Simulation summary

We ran DFT (r2SCAN) on Dy2MgTiO6 (11-3) (#14) and found that its surface energy σ is 1.46 J m-2.

When Sc3NbCo8 (#160) is calculated with DFT (r2SCAN), the Nb-site Vzz is -0.16 ×10²¹ V/m², the asymmetry parameter η of the Nb EFG tensor is 0.00, the absolute value of eQV_zz/h at the niobium nucleus is 1.23 MHz and the max. NQR freq. (Nb) is 0.205 MHz.

When rock-salt YAs (Fm-3m) is calculated with DFT (r2SCAN), the E_f is -1.82 eV per atom. Experiment gives YAs (Fm-3m) a formation enthalpy of -77.4 kcal/mol, or -1.68 eV/atom (NaCl structure).

We ran r²SCAN+rVV10 shifted to the HSE06 gap on CsTlAl2Cl8 (#148) and found that its long-wavelength refractive index is 1.69, its electronic part of the relative permittivity (εel) is 2.85, its n(589 nm) is 1.71, its static electronic birefringence is 0.003, its birefringence Δn at 589 nm is 0.004 and its Abbe number is 41.

We ran r²SCAN+rVV10 on In0.75Si0.19Sn0.06O1.625 glass (remark: a learned potential made the glass) and found that its harmonic specific heat at 500 K is 0.465 J/(g K) and its harmonic specific heat at 600 K is 0.481 J/(g K).

We ran DFT (r2SCAN) on Ru2RhGa3 (#65) and found that its E_f is -0.49 eV per atom.

When BaCu2Zn (#59) is calculated with DFT (r2SCAN), the average volume of barium atoms by Bader partitioning is 30.9 Å3, the average volume of copper atoms by Bader partitioning is 19.2 Å3 and the average volume of zinc atoms by Bader partitioning is 20.1 Å3.

We ran r²SCAN+rVV10 on NiCo3Te8 (#166) and found that its DOS(EF) (with SOC) is 0.37 per eV per atom.

When Cs4Mg3H10 (#64) is calculated with DFT (r2SCAN), the conduction-band Fröhlich electron–phonon coupling constant is 1.99, the polaron binding energy for electrons is 170 meV, the polaron-renormalized electron effective mass is 0.87 m_0, the Frohlich coupling strength for holes is 4.23 and the binding energy of the hole polaron is 380 meV.

When Pb3Zr2TiO9 (Cm) is calculated with DFT (r2SCAN), the r2SCAN band gap without spin-orbit coupling is 3.26 eV.

When HgCr2S4 (Fd-3m) is calculated with DFT (r2SCAN), the magnetization is 0.51 T. Experimentally, it has a saturation moment per atom of 0.757 μB (spinel, 4 K).

When chlorine on the selenium site (Cl_Se) in Hg3Se2Cl2 (#199) is calculated with hybrid DFT (HSE06), the (+/−) transition level above the valence band is 2.26 eV and the (+/−) transition level below the conduction band is 0.63 eV.

When Fm-3m Rb2SnCl6(111) on Fm-3m Cs2SnCl6(111) is calculated with r²SCAN+rVV10, the work of separation is 0.313 J m-2, the closest atomic contact across the interface is 3.58 angstrom and the interface dipole Δ is 0.250 eV.

We ran r²SCAN+U on NiPd3O6 (Cmmm) (remark: has imaginary modes) and found that its phonon ω_min (imaginary modes negative) is -87 cm⁻¹.

We ran hybrid DFT (HSE06) on Fe7Mn (Im-3m) and found that its lowest optical phonon frequency at Γ (imaginary shown as negative) is 98.52 cm⁻¹.

When HfTaB2 (#38) is calculated with DFT (r2SCAN), the bulk modulus B is 245 GPa.

We ran DFT (r2SCAN) on NaCrSe2 (#166) and found that its u_rms,∥c(Na, 298 K) is 0.123 angstrom, its 298 K rms displacement ⟨u_⊥c²⟩^(1/2) of sodium atoms is 0.133 angstrom, its u_rms,∥c(Cr, 298 K) is 0.090 angstrom, its 298 K rms displacement ⟨u_⊥c²⟩^(1/2) of chromium atoms is 0.077 angstrom, its u_rms,∥c(Se, 298 K) is 0.090 angstrom and its 298 K rms displacement ⟨u_⊥c²⟩^(1/2) of selenium atoms is 0.085 angstrom.

When Ni14PtZn (#38) is calculated with DFT (r2SCAN), the g(EF) is 1.06 per eV per atom.

We ran DFT (r2SCAN) on Ag2HgF4 (#74) and found that its calculated direct gap Eg,dir with spin-orbit coupling included is 0.36 eV.

When Li10N3Br (P-6m2) is calculated with DFT (r2SCAN) (remark: has imaginary modes; without LO-TO splitting), the highest Γ-point phonon frequency is 696 cm⁻¹.

We ran DFT (r2SCAN) on Rb3TiF7 (#127) and found that its Pugh ratio (K/G) is 2.15, its longitudinal sound velocity is 3.56 km s⁻¹, its transverse speed of sound is 1.91 km s⁻¹, its Debye velocity is 2.13 km s⁻¹, its θD is 244 K and its minimum lattice contribution to the thermal conductivity is 0.61 W m-1 K-1.

When YFe2B2 (103) (#139) is calculated with DFT (r2SCAN), the WF is 3.25 eV.

When LaCeNi2Ge4 (#38) is calculated with DFT (r2SCAN), the 5d-projected local density of states at the Fermi level per eV per lanthanum atom is 0.49, the 4f-projected local density of states at the Fermi level per eV per lanthanum atom is 0.079, the 5d-projected local density of states at the Fermi level per eV per cerium atom is 0.48, the 4f-projected local density of states at the Fermi level per eV per cerium atom is 1.33, the 3d-projected local density of states at the Fermi level per eV per nickel atom is 0.49 and the 4s-projected local density of states at the Fermi level per eV per germanium atom is 0.035.

When Ga5As3Se3 (#25) is calculated with DD-r²SCANH, the calculated smallest direct gap is 1.549 eV. Experiment gives Ga2.5As1.5Se1.5 (alloy, sphalerite, F-43m) a band gap of 1.6 eV (conductivity and Hall vs temperature).